DFT results

## YMg$_2$ (Fd$\bar{3}$m)
r2SCAN results
magnetic moment: 0.00 μB per formula unit

## Ca$_3$Sc (P4/nmm)
r2SCAN results
total magnetic moment per formula unit: 0.18 μB

## KMnAsO$_4$ (Pna2$_1$)
r2SCAN results
magnetic moment: 0.00 μB/formula unit

## silicon monoselenide (Fm$\bar{3}$m)
r2SCAN+rVV10 results
magnetic moment: 0.00 μB/formula unit

## CaMn$_2$PAs (P3m1)
r2SCAN+rVV10 results
total magnetic moment per formula unit: 0.00 μB

## CuFe2S6 (P21/c)
r2SCAN+rVV10 results
magnetic moment: 0.00 μB per formula unit

## InPO4·H2O (P-1)
HSE06 results
net moment: 0.00 μB/formula unit

## Fe5Ni4 (C2/m)
r2SCAN results
net magnetic moment: 16.83 μB per formula unit

## Cs$_5$CoSO$_2$ (P4/mmm)
HSE06 results
remark: another spin order may be lower
net magnetic moment per f.u.: 2.00 μB

## MgV$_2$P$_2$O$_{10}$ (C2/m)
r2SCAN results
remark: other calculations of this phase find no net moment
magnetic moment: 2.00 μB per formula unit

## Li$_2$CaRh (Fm$\bar{3}$m)
r2SCAN results
total spin moment per formula unit: 0.00 μB

## MnNi8Sb (I41/a)
PBE results
total spin moment: 0.00 μB per formula unit

## ZrTa$_2$RuCo (P4/mmm)
PBE results
magnetic moment: 0.00 μB/formula unit

## wolframite-type scandium orthotantalate
r2SCAN+rVV10 results
total magnetic moment: 0.00 μB/formula unit

## Sr2HfRuO6 (C2/m)
vdW-DF-C09 results
remark: another spin order may be lower
total spin moment: 1.92 μB per formula unit

## AlGe$_3$MoN$_5$ (Pca2$_1$)
r2SCAN results
total magnetic moment per formula unit: 0.00 μB

## RbNiCl3 (P63/mmc)
LDA results
remark: other calculations of this phase find no net moment
magnetic moment: 2.0 μB per formula unit

## RbUSbO$_6$ (P4$_1$)
r2SCAN results
total magnetic moment per formula unit: 0.00 μB

## Ca2LaCd2Ge2O8(AsO4) (Ibca)
r2SCAN results
net moment per formula unit: 0.00 μB

## FeCuC5N6O (I4mm)
WC results
remark: other calculations of this phase find no net moment
total magnetic moment: 1.00 μB per formula unit

## PdAs (Fm$\bar{3}$m)
PBEsol results
net moment per formula unit: 0.00 μB

## Hf$_7$Os$_4$Ir$_5$Sn$_4$ (R3m)
PBE results
total spin moment: 0.00 μB per formula unit

## Cr$_3$B$_4$ (Immm)
B3LYP results
remark: in its own antiferromagnetic order
total spin moment per formula unit: 0.00 μB

## BaSrMgWO$_6$ (F$\bar{4}$3m)
HSE06 results
magnetic moment: 0.00 μB per formula unit

## RaRu$_2$O$_6$ (P$\bar{3}$1m)
r2SCAN results
net magnetic moment per f.u.: 0.00 μB

## In$_3$O$_5$ (P3)
r2SCAN results
remark: the magnetic order is undecided
total magnetic moment: 0.33 μB per formula unit

## LuAu$_2$CrS$_4$ (C2/c)
r2SCAN results
net moment per formula unit: 0.00 μB

## Sr$_3$MnSnO$_7$ (I4mm)
r2SCAN+U results
net magnetic moment: 0.00 μB per formula unit

## WSiO$_5$ (P4/n)
r2SCAN+U results
magnetic moment: 0.00 μB/formula unit

## rutile ruthenium oxide
HSE06 results
remark: in its own antiferromagnetic order
net moment per formula unit: 0.00 μB

## C$_{26}$H$_{12}$Br$_4$FeO$_2$S$_{12}$ (C2/c)
LDA results
remark: another spin order may be lower
net moment: 4.88 μB/formula unit

## perovskite erbium ferrite
r2SCAN results
remark: 4f moments left out
magnetic moment: 0.00 μB per formula unit